First-principles data

compound & symmetry & system & method & total magnetic moment per atom [Bohr magnetons per atom] \\
\hline
NaSn$_2$P$_2$ & R$\bar{3}$m, rhombohedral & - & r²SCAN & 0.00 \\
CaMgTe$_2$ & I$\bar{4}$2d, tetragonal & - & HSEsol & 0.00 \\
PaGeSb & P4/nmm, tetragonal & - & r²SCAN & 0.00 \\
Sc$_2$MgIr & Fm$\bar{3}$m, cubic & - & r²SCAN & 0.00 \\
B2 AuCd & - & - & r²SCAN & 0.00 \\
SnMoO$_2$F$_4$ & P$\bar{4}$2$_1$m, tetragonal & - & r²SCAN & 0.00 \\
HfTaZn$_4$ & F$\bar{4}$3m, cubic & - & r²SCAN & 0.00 \\
RaPd$_2$Cd$_2$ & I4/mmm, tetragonal & - & r²SCAN & 0.00 \\
VCrB4 & R-3m & - & r²SCAN & 0.00 \\
TaPb$_6$SnSe$_2$ & P$\bar{3}$m1, trigonal & - & r²SCAN & 0.00 \\
Rb$_2$NiC$_2$ & P$\bar{3}$m1, trigonal & - & r²SCAN+rVV10 & 0.00 \\
HgB$_2$O$_3$ & P$\bar{1}$, triclinic & - & r²SCAN+rVV10 & 0.00 \\
Hf3B8 & Fmmm & - & r²SCAN & 0.00 \\
CrTiO$_3$ & R3c, rhombohedral & - & r²SCAN & 0.40 \\
CH2Cl2·H2O & P21 & - & r²SCAN+D4 & 0.00 \\
CoRu & R$\bar{3}$m, rhombohedral & on the lattice of CoFe & LDA & 0.00 \\
CoFe$_2$TcO$_6$ & R3, rhombohedral & - & r²SCAN+U & 0.00 \\
Cu$_2$As$_2$Te$_3$I$_2$ & P$\bar{3}$m1, trigonal & - & r²SCAN+rVV10 & 0.00 \\
Sr$_4$CuFe$_3$O$_{12}$ & Im$\bar{3}$m, cubic & - & r²SCAN & 0.47 \\
Ta9C3H8 & P3m1 & - & r²SCAN & 0.00 \\
ordered Mg$_{1.5}$Cd$_{1.5}$Ag$_6$Al & R3, rhombohedral & - & r²SCAN & 0.00 \\
TlMo3S3 & P63/m & - & HSE06 & 0.00 \\
Pb$_2$HfS$_4$ & Cmce, orthorhombic & - & r²SCAN+rVV10 & 0.00 \\
NbSeCl & C2/m, monoclinic & - & r²SCAN+D4 & 0.00 \\
RbBaAs & P-62m & - & r²SCAN+rVV10 & 0.00 \\
RbInSi2Te6 & P1 & - & r²SCAN+rVV10 & 0.00 \\
RbAuF$_6$ & P4$_2$/mcm, tetragonal & - & r²SCAN & 0.00 \\
ZrTlB & P63/mmc & - & r²SCAN & 0.00 \\
Rb2KAlP2 & Ibam & - & r²SCAN+rVV10 & 0.00 \\
NaTl$_4$ & Immm, orthorhombic & - & r²SCAN & 0.00 \\
KLaCd$_2$O$_4$ & P$\bar{3}$m1, trigonal & - & r²SCAN & 0.00 \\
MnNiBe$_2$P & P4/nmm, tetragonal & - & r²SCAN+rVV10 & 0.00 \\